Calculated properties

Cs3PtO4 in I4/mmm / PBEsol / conventional cell volume (16 atoms): 348.5 Å³
zinc-blende copper(II) oxide / r2SCAN / conventional cell volume: 89.84 Å³ / number of formula units Z: 4